r2SCAN+rVV10 run on Br4 Hg1 K2 [Pbam] finished: volume of the conventional unit cell = 457.8 Å³, number of formula units Z = 2
DFT-PBE run on Cl3 H1 Li4 [Pm-3m] finished: conventional cell volume = 125.0 Å³, number of formula units Z = 1, volume per atom = 15.63 Å³
SevenNet-l3i5 (machine-learned potential) run on Cu3 Zr1 [P6_3/mmc] finished: conventional cell volume (8 atoms) = 118.2 Å³
SevenNet-l3i5 (machine-learned potential) run on Ni3 Pd1 [P6_3/mmc] finished: unit cell volume (8 atoms) = 96.89 Å³
DFT-HSE06 run on Ba4 Po3 Te1 [Pm-3m] finished: unit-cell volume = 365.4 Å³, number of atoms in the cell = 8
PET-OMat-S (machine-learned potential) run on Al1 Ca2 Ir2 [Immm] finished: unit cell volume = 207.9 Å³, number of atoms in the cell = 10, volume per atom = 20.79 Å³
DFT-r2SCAN run on In2 Ir1 Li1 [Fm-3m] finished: unit cell volume (16 atoms) = 272.0 Å³
PET-OMat-S (machine-learned potential) run on Au1 Cu1 Ni2 [C2/m] finished: unit-cell volume = 102.2 Å³, number of formula units Z = 2, volume per atom = 12.78 Å³
DFT-r2SCAN run on Ag2GaBO4 [I-4] finished: volume of the unit cell = 180.7 Å³, number of formula units Z = 2
DFT-PBE run on La1 Lu1 Na2 O4 [I-4m2] finished: unit cell volume = 234.2 Å³, number of atoms in the cell = 16, volume per atom = 14.64 Å³
HSE06+D3 run on beta-NaFeO2-type ZnGeN2 finished: unit cell volume (Z = 4) = 177.6 Å³
SevenNet-0 (machine-learned potential) run on Al1 Ga1 P2 [P3m1] finished: unit cell volume (4 atoms) = 83.45 Å³, volume per atom = 20.86 Å³
DFT-PBEsol run on Mg4NiCu [P4/mcc] finished: cell volume V = 206.7 Å³, number of formula units Z = 2, volume per atom = 17.23 Å³
PET-OMat-S (machine-learned potential) run on Au2 Ba1 Se4 Sn1 [I222] finished: unit cell volume = 489.4 Å³, number of formula units Z = 2
DFT-r2SCAN run on B1 H4 Tl1 [F-43m] finished: unit cell volume = 312.2 Å³, number of atoms in the cell = 24, volume per atom = 13.01 Å³
WC run on ZnTe [F-43m] finished: unit cell volume (Z = 4) = 223.8 Å³